First-principles data

Compound	Symmetry	Functional	Result
Al4SbAs3	No. 215	PET-OMat-S (machine-learned potential)	unit cell volume (8 atoms) 201.2 Å³
B2 FeRh	Pm-3m	MACE-MPA-0 (machine-learned potential)	unit cell volume (2 atoms) 27.44 Å³
TaSe2	No. 205	optB88-vdW	unit cell volume 264.4 Å³; number of formula units Z 4
Ti9Ru15Ge8	P42/nnm	r²SCAN	unit cell volume 888.3 Å³; number of formula units Z 2
ScGa2AlN4	No. 99	PBE	unit cell volume 79.94 Å³; number of formula units Z 1
Mg2VCl6	No. 12	r²SCAN+U+rVV10	unit cell volume (Z = 2) 395.5 Å³; volume per atom 21.97 Å³
RbYS2	No. 164	LDA	unit cell volume (Z = 1) 102.9 Å³; volume per atom 25.72 Å³
Na2Li2B2O5	No. 63	r²SCAN	unit cell volume 436.9 Å³; number of formula units Z 4
BaRuZnP	P4/nmm	PBEsol	unit cell volume 184.5 Å³; number of formula units Z 2; volume per atom 23.06 Å³
TiSiO4	No. 216	PBE	unit cell volume 502.1 Å³; number of formula units Z 4
Zr25Pd3Ge12	P-31m	r²SCAN	unit cell volume (80 atoms) 1591 Å³
YMo4Ge2	No. 58	PBEsol	unit cell volume (14 atoms) 243.2 Å³